Calculated properties

Ca3AlSb3 (Cmce) by r2SCAN with spin–orbit coupling -> valence-band spin splitting 0.00 meV, spin-splitting coefficient αVB 0.00 eV Å, conduction band spin-splitting energy 0.00 meV, conduction-band spin-splitting coefficient α 0.00 eV Å
K2Y4Cu4S9 (C2/m) by r2SCAN with spin–orbit coupling -> valence-band spin splitting 0.00 meV, spin-splitting coefficient αVB 0.00 eV Å, conduction band spin-splitting energy 0.00 meV, conduction-band spin-splitting coefficient α 0.00 eV Å
CsZn2ScBr8 (R-3) by r2SCAN with spin–orbit coupling -> valence-band spin splitting 0.00 meV, spin-splitting coefficient αVB 0.00 eV Å, conduction band spin-splitting energy 0.00 meV, conduction-band spin-splitting coefficient α 0.00 eV Å
Al2GeS4 (Cccm) by r2SCAN with spin–orbit coupling -> valence-band spin splitting 0.00 meV, spin-splitting coefficient αVB 0.00 eV Å, conduction band spin-splitting energy 0.00 meV, conduction-band spin-splitting coefficient α 0.00 eV Å
Y6O5F8 (C222) by r2SCAN with spin–orbit coupling -> valence-band spin splitting 0.00 meV, conduction band spin-splitting energy 0.00 meV
WF6 (Pnma) by r2SCAN with spin–orbit coupling -> valence-band spin splitting 0.00 meV, spin-splitting coefficient αVB 0.00 eV Å, conduction band spin-splitting energy 0.00 meV, conduction-band spin-splitting coefficient α 0.00 eV Å
yttrium(III) telluride (Fddd) by r2SCAN with spin–orbit coupling -> valence-band spin splitting 0.00 meV, spin-splitting coefficient αVB 0.00 eV Å, conduction band spin-splitting energy 0.00 meV, conduction-band spin-splitting coefficient α 0.00 eV Å
NaYVO4F (C2/m) by r2SCAN with spin–orbit coupling -> valence-band spin splitting 0.00 meV, spin-splitting coefficient αVB 0.00 eV Å, conduction band spin-splitting energy 0.00 meV, conduction-band spin-splitting coefficient α 0.00 eV Å
C3H4N2S (Pbca) by r2SCAN with spin–orbit coupling -> valence-band spin splitting 0.00 meV, spin-splitting coefficient αVB 0.00 eV Å, conduction band spin-splitting energy 0.00 meV, conduction-band spin-splitting coefficient α 0.00 eV Å
C24H22Cl2N4O6 (P-1) by r2SCAN with spin–orbit coupling -> valence-band spin splitting 0.00 meV, spin-splitting coefficient αVB 0.00 eV Å, conduction band spin-splitting energy 0.00 meV, conduction-band spin-splitting coefficient α 0.00 eV Å
Cs6US6 (R-3) by r2SCAN with spin–orbit coupling -> valence-band spin splitting 0.00 meV, spin-splitting coefficient αVB 0.00 eV Å, conduction band spin-splitting energy 0.00 meV, conduction-band spin-splitting coefficient α 0.00 eV Å
CaGeP2 (C2/c) by r2SCAN with spin–orbit coupling -> valence-band spin splitting 0.00 meV, spin-splitting coefficient αVB 0.00 eV Å, conduction band spin-splitting energy 0.00 meV, conduction-band spin-splitting coefficient α 0.00 eV Å